{"compound": "Ir₂MnRh", "space_group": "I4̄m2", "method": "r²SCAN + SOC", "magnetic anisotropy constant [MJ/m³]": -1.96, "magnetic anisotropy energy [meV per magnetic atom]": -0.68}